Calculated properties

At the r2SCAN+SOC level, BrFr2I5Rb4 [C2/m] (remark: doubtful: it includes the strain energy of another functional's geometry) shows an energy of mixing from FrRb2Br3 and FrRb2I3 in the P-3m1 structure of 4.336 meV/atom.